Simulation summary

Within r²SCAN+U, Mn₂CrSbO₆ (No. 146) is found to have a crystal density of 5.55 g/cm³ and an E_hull (compound itself excluded from the hull) of -2 meV atom⁻¹.